First-principles data

Crystal, Space group, Method, Mean distance from Sn to its 6 nearest neighbours [Å], Mean distance from Pb to its 6 nearest neighbours [Å]
Au₄PbSb₄Sn, "C2/m, no. 12", PBEsol, 2.837, 2.918